First-principles data

Fe2 Ni1 Pd1 Pt2 (space group P4mm) | PBEsol+DMFT | largest lasting moment of a d shell in the paramagnet 2.671 μB | largest instantaneous moment of a d shell 2.865 μB
Ga1 N5 Sc2 Y2 (space group Immm) | HLE16 | hole mass (harmonic mean over directions) 0.440 m_e
As3 B2 Ga2 Sb1 (space group P3m1) | DFT (PBEsol) | volume 19.0 Å³ per atom
As4 Si1 Sn1 Zn2 (space group I-42m), (001) in-plane biaxial strain of +1.6% | HSE06 hybrid DFT | lattice constant a 5.802 Å | lattice constant c 11.32 Å | density 5.030 g/cm³ | mean distance to the nearest neighbour 2.443 Å | shortest distance from Si to its first shell of neighbours 2.391 Å | longest distance from Si to its first shell of neighbours 2.391 Å
Ti6HfAl (space group P-6m2) | MS-PBEl (remark: doubtful: it includes the strain energy of another functional's geometry) | formation energy -0.07 eV per atom
Ca1 Hf4 O32 Sr23 (space group Cmmm) | r2SCAN0 | density 5.34 g/cm³ | energy above competing phases 27 meV/atom
B4 Bi1 P2 Sb1 (space group P-4m2) | PET-OMat-S (machine-learned potential) | lowest optical phonon at the zone centre (negative if imaginary) 90.15 cm⁻¹
ZrTe5 (space group Cmcm) | HSE06 with spin–orbit coupling | undoped carriers of each sign (300 K) 1.1e+18 per cm³ | undoped carriers of each sign (600 K) 1e+19 per cm³ | undoped carriers of each sign (900 K) 3.4e+19 per cm³